Simulation summary

MgAu<sub>2</sub>F<sub>8</sub> [P2<sub>1</sub>/c], holes; r2SCAN with spin–orbit coupling (remark: The holes are so heavy that they may hop rather than move in bands, which the calculation assumes); S at carrier concentration 1e+18 cm⁻³ and T = 600 K 858 μV/K; S at carrier concentration 1e+19 cm⁻³ and T = 600 K 659 μV/K; S at carrier concentration 1e+20 cm⁻³ and T = 600 K 461 μV/K; S at carrier concentration 1e+21 cm⁻³ and T = 600 K 261 μV/K
sulfuric anhydride [P2<sub>1</sub>/c], electrons as charge carriers; r2SCAN with spin–orbit coupling; S at carrier concentration 1e+18 cm⁻³ and T = 600 K -557 μV/K; S at carrier concentration 1e+19 cm⁻³ and T = 600 K -360 μV/K; S at carrier concentration 1e+20 cm⁻³ and T = 600 K -175 μV/K; S at carrier concentration 1e+21 cm⁻³ and T = 600 K -45 μV/K
1T-platinum diselenide [P-3m1], electrons as charge carriers; r2SCAN with spin–orbit coupling (remark: The undoped crystal's own electrons and holes change the coefficient by 10 μV/K or more up to 10²⁰ per cm³ at 300 K, up to 10²⁰ at 600 K and up to 10²¹ at 900 K, and the second set's often at heavier doping and lower temperature too. Those values hang on the overlap, and on giving electrons and holes the same relaxation time. r2SCAN can close a real gap. HSE06 gives these bands no gap); S at carrier concentration 1e+18 cm⁻³ and T = 600 K -83 μV/K; S at carrier concentration 1e+19 cm⁻³ and T = 600 K -87 μV/K; S at carrier concentration 1e+20 cm⁻³ and T = 600 K -114 μV/K; S at carrier concentration 1e+21 cm⁻³ and T = 600 K -127 μV/K
Ag<sub>2</sub>GeSe<sub>2</sub>S [Cmc2<sub>1</sub>], electrons as charge carriers; r2SCAN with spin–orbit coupling (remark: The undoped crystal's own electrons and holes change the coefficient by 10 μV/K or more up to 10¹⁸ per cm³ at 900 K, and the second set's often at heavier doping and lower temperature too. Those values hang on the gap, and on giving electrons and holes the same relaxation time. r2SCAN usually makes a gap too narrow. HSE06 gives these bands a gap of 1.05 eV); S at carrier concentration 1e+18 cm⁻³ and T = 600 K -322 μV/K; S at carrier concentration 1e+19 cm⁻³ and T = 600 K -154 μV/K; S at carrier concentration 1e+20 cm⁻³ and T = 600 K -52 μV/K
Ca4Ti3O10 [Pbca], holes; r2SCAN with spin–orbit coupling (remark: The holes are so heavy that they may hop rather than move in bands, which the calculation assumes); S at carrier concentration 1e+18 cm⁻³ and T = 600 K 836 μV/K; S at carrier concentration 1e+19 cm⁻³ and T = 600 K 638 μV/K; S at carrier concentration 1e+20 cm⁻³ and T = 600 K 439 μV/K; S at carrier concentration 1e+21 cm⁻³ and T = 600 K 240 μV/K
Zn2In2S5 [P63mc], holes; r2SCAN with spin–orbit coupling (remark: The undoped crystal's own electrons and holes change the coefficient by 10 μV/K or more up to 10¹⁹ per cm³ at 600 K and up to 10¹⁹ at 900 K, and the second set's often at heavier doping and lower temperature too. Those values, of which some even have their sign reversed, hang on the gap, and on giving electrons and holes the same relaxation time. r2SCAN usually makes a gap too narrow. HSE06 gives these bands a gap of 0.85 eV); S at carrier concentration 1e+19 cm⁻³ and T = 600 K 394 μV/K; S at carrier concentration 1e+20 cm⁻³ and T = 600 K 220 μV/K; S at carrier concentration 1e+21 cm⁻³ and T = 600 K 24 μV/K
Cu<sub>2</sub>InAlTe<sub>4</sub> [I-42m], holes; r2SCAN with spin–orbit coupling (remark: The undoped crystal's own electrons and holes change the coefficient by 10 μV/K or more up to 10¹⁸ per cm³ at 600 K and up to 10¹⁹ at 900 K, and the second set's often at heavier doping and lower temperature too. Those values, of which some even have their sign reversed, hang on the gap, and on giving electrons and holes the same relaxation time. r2SCAN usually makes a gap too narrow. HSE06 gives these bands a gap of 1.00 eV); S at carrier concentration 1e+18 cm⁻³ and T = 600 K 432 μV/K; S at carrier concentration 1e+19 cm⁻³ and T = 600 K 358 μV/K; S at carrier concentration 1e+20 cm⁻³ and T = 600 K 179 μV/K; S at carrier concentration 1e+21 cm⁻³ and T = 600 K 74 μV/K
Sb<sub>2</sub>SiTe<sub>4</sub> [R-3m], electrons as charge carriers; r2SCAN with spin–orbit coupling (remark: The undoped crystal's own electrons and holes change the coefficient by 10 μV/K or more up to 10¹⁹ per cm³ at 300 K, up to 10²⁰ at 600 K and up to 10²⁰ at 900 K, and the second set's often at heavier doping and lower temperature too. Those values, of which some even have their sign reversed, hang on the gap, and on giving electrons and holes the same relaxation time. r2SCAN usually makes a gap too narrow. HSE06 gives these bands a gap of 0.13 eV); S at carrier concentration 1e+18 cm⁻³ and T = 600 K 62 μV/K; S at carrier concentration 1e+20 cm⁻³ and T = 600 K -156 μV/K; S at carrier concentration 1e+21 cm⁻³ and T = 600 K -109 μV/K